DFT results

[r2SCAN+D4] antifluorite Na2S: cell volume (12 atoms) = 273.8 Å³
[MACE-MPA-0 (machine-learned potential)] Mn3NiP4 (Pm): cell volume = 91.40 Å³, number of formula units Z = 1, volume per atom = 11.43 Å³